{"compound": "ScSb₃Te₆", "space_group": "R3̄m, #166", "system": "electrons in the conduction band", "method": "HSE06+SOC", "maximum power factor divided by relaxation time at 300 K [×10¹⁰ W/(m K² s)]": 9.8, "maximum power factor divided by relaxation time at 600 K [×10¹⁰ W/(m K² s)]": 24, "maximum power factor divided by relaxation time at 900 K [×10¹⁰ W/(m K² s)]": 37}
{"compound": "La₂Co₉Al", "space_group": "Cmmm, #65", "method": "DFT-r2SCAN", "local magnetic moment on La [μ_B]": -0.20, "local magnetic moment on Al [μ_B]": -0.05}